ScZr4Te8 in R-3m was studied in r2SCAN+rVV10, where its average interband contribution to Im(ε) in the 800–2500 nm range equals 9.5. CaAgGa2Al in I-4m2 was studied in DFT-r2SCAN, where its average interband contribution to Im(ε) in the 800–2500 nm range equals 18.